Computed values

crystal & space group & theory & volume at 300 K with vibrations by r2SCAN [Å³ per atom] \\
\hline
Mg2GeSiP4 & I-4, tetragonal & r2SCAN, at 300 K with vibrations & 21.58 \\
V4Mn3Al intermetallic & R3m, rhombohedral & r2SCAN, at 300 K with vibrations & 13.42 \\